We ran DFT-r2SCAN on CuNb3Pd2 in P4/mmm and found that its real part of the dielectric constant at a wavelength of 633 nm is -14 and its imaginary part of the relative permittivity at 633 nm is 20.